DFT results

r2SCAN+rVV10 shifted to the HSE06 gap gives MnPSe<sub>3</sub> (C2/m) a calculated onset energy in excess of the band gap E<sub>g</sub> of 0.14 eV, a photon energy at which the direct absorption coefficient reaches 10 μm⁻¹ of 2.90 eV, an optical absorption coefficient for vertical transitions at a wavelength of 589 nm of 0.00 per μm and a theoretical maximum power conversion efficiency of a 0.5 μm thick solar cell from direct absorption of 13.5 %.

DFT (PBEsol) predicts that tungsten osmium nitride (W<sub>2</sub>OsN) (P-6m2) has a compression modulus of 396 GPa.